Computed values

DFT-r2SCAN gives monoclinic Li2 Na1 S1 Se3 Ta1 (Cm, monoclinic) a calculated bandgap energy of 3.02 eV.